First-principles data

We ran PBEsol on MgY2GeS6 [P-6m2] and found that its unit cell volume is 228.1 Å³, its number of formula units Z is 1 and its volume per atom is 22.81 Å³. We ran PBE on ZrSi$_2$O$_6$ [C2] and found that its conventional cell volume (Z = 2) is 291.3 Å³. When TiHfSr$_2$O$_6$ [P4/mmm] is calculated with PW91, the volume of the conventional unit cell is 132.6 Å³ and the number of formula units Z is 1. When La2Yb3Br12 [P-3] is calculated with PBE, the cell volume (Z = 1) is 512.5 Å³ and the volume per atom is 30.15 Å³. When Sr3GeN [Pnma] is calculated with r2SCAN, the volume of the unit cell (Z = 4) is 542.2 Å³ and the volume per atom is 27.11 Å³. We ran r2SCAN on PbHgY [P$\bar{6}$2m] and found that its unit cell volume is 242.5 Å³, its number of atoms in the cell is 9 and its volume per atom is 26.94 Å³. When Ni$_5$RhFe$_2$ [Pmmm] is calculated with PBE, the volume of the conventional unit cell (8 atoms) is 93.09 Å³. We ran HSE06 on SnNa$_2$K$_2$O$_4$ [C2/m] and found that its unit cell volume (18 atoms) is 287.1 Å³ and its volume per atom is 15.95 Å³.